Simulation summary

compound & space group & system & method & remark & result \\
\hline
RhMnLa2O6 & C2/m, monoclinic & - & r2SCAN+U & - & energy above the ground-state hull 20 meV per atom; D_calc 7.16 g/cc \\
MgZnBi & C2/m & - & r2SCAN+rVV10 & - & V/N 24.8 Å^3/atom \\
GdH3 & P-3c1 & 155Gd Mössbauer spectrum & r²SCAN & - & Gd isomer shift relative to the SmPd3 source 0.52 mm/s; nuclear quadrupole coupling constant of gadolinium 3.11 mm/s; principal EFG component Vzz at the Gd site 7.07 ×10²¹ V/m²; (Vxx − Vyy)/Vzz at the Gd site 0.08 \\
Nb2NiO6 & P1, triclinic & - & r2SCAN+U & - & K0 165 GPa \\
YLu3 & P6_3/mmc, hexagonal & - & r²SCAN & - & modulus of rigidity 34 GPa; Young's modulus (Y) 81 GPa \\
Sc4SiS4 & Cc & - & r²SCAN & - & computed bandgap 0.00 eV \\
CuPuNa2Sb2 & Pmc2_1, orthorhombic & - & r2SCAN+rVV10 & - & DOS(EF) (with SOC) 0.14 per eV per atom \\
La4AgTe3 & P2/c & - & r2SCAN+rVV10 & - & principal EFG component Vzz at the Ag site 1.61 ×10²¹ V/m²; (Vxx − Vyy)/Vzz at the Ag site 0.02 \\
Sn2NbS4Se2 & C2/m, monoclinic & - & optB88-vdW & doubtful: it includes the strain energy of another functional's geometry & ΔHf -0.55 eV atom⁻¹ \\
WUTlO6 & Imma, orthorhombic & - & HSE & - & computed bandgap 2.58 eV \\
a-AlMgO (atomic ratio Al:Mg:O = 28.6:14.3:57.1) & - & O_{i}, mean value for the sites sampled & HSE & this method failed its lab check; a learned potential made the glass & U_eff = E(q+1) + E(q−1) − 2E(q) at q = 0 1.32 eV; U_eff = E(q+1) + E(q−1) − 2E(q) at q = -1 -0.02 eV \\
RhLa6Ge2S14 & P1, triclinic & - & r²SCAN & - & electron effective mass mn* (density of states) 1.5 m_0; 300 K effective density of conduction-band states NC 4.7e+19 cm⁻³; CB1–CB2 separation within the CBM spin channel 0.57 eV; absolute energy difference between the majority- and minority-spin conduction band edges 0.19 eV; effective mass of holes 5.6 m_0; hole density-of-states effective mass 3.0 m_0 \\
Ga5Cu2Ti & I4/mmm, tetragonal & - & r²SCAN & - & V/N 14.3 Å^3/atom \\
CrGdO4 zircon(110) surface & - & 10.1 Å thick film & HSE12s & - & largest single-site spin moment (m_max) 6.957 μB \\
AlZrHf2C4 & Pmmm, orthorhombic & - & GGA-PBEsol & - & ΔHf -0.51 eV atom⁻¹ \\
InScO3(11-20) surface & P6_3cm, hexagonal & - & r²SCAN & - & surface ionization potential (IP) 6.16 eV \\